Compound	Symmetry	Case	Theory	Hole mobility along the highest-mobility axis (full matrix elements) [cm2/V·s]	Basal-plane hole mobility (tetragonal, trigonal or hexagonal crystal) [cm2/V·s]	c-axis hole mobility (tetragonal, trigonal or hexagonal crystal) [cm2/V·s]	Hole mobility weighted by the density-of-states effective mass to the power 3/2 [cm2/V·s]	τ_m (holes) [fs]	Magnitude of the thermoelectric power α for hole doping of 10¹⁸ cm⁻³ within that model [μV K⁻¹]
BeCd2HgTe4	P-4m2, tetragonal	carriers: holes	PBEsol, with HSE06's band energies	370	370	210	42	55	310
Be3Te4Zn	I-42m, tetragonal	carriers: holes	PBEsol, with HSE06's band energies	290	290	270	91	73	380